Computed values

Calculations on BaSi2 (P6/mmm) with GGA-PBEsol yield a softest optical mode frequency at q = 0 (negative if unstable) of -82.41 1/cm.
With r²SCAN, we obtain for rhombohedral RbBe2BO3F2 (R32) a main component V_zz of the EFG tensor at Rb of 4.93 ×10²¹ V/m², a η of the EFG at Rb of 0.00, a modulus of the rubidium nuclear quadrupole coupling e²Qq/h of 15.9 MHz, a highest NQR transition frequency for Rb of 7.95 MHz, a main component V_zz of the EFG tensor at Be of -0.164 ×10²¹ V/m² and a η of the EFG at Be of 0.00.
Calculations on orthorhombic ordered ScSe0.25S0.75 (Cmmm) with r²SCAN yield a ρ_a(300 K) of 61 μΩ-cm, an electrical resistivity along the b axis at 300 K of 42 μΩ-cm and a ρ_c(300 K) of 34 μΩ-cm.
Calculations on glassy zinc indium tin silicon oxide (In/(Zn+In+Sn+Si) = 0.16, Sn/(Zn+In+Sn+Si) = 0.15, Si/(Zn+In+Sn+Si) = 0.14) with r²SCAN+rVV10 (remark: a learned potential made the glass) yield a mass density ρ_m of 5.551 g/cm³, a Young's modulus of 101.501 GPa, an average coordination number of the cations of 4.733, an average bond length of 1.996 Å and a formation energy of -1.888 eV atom⁻¹.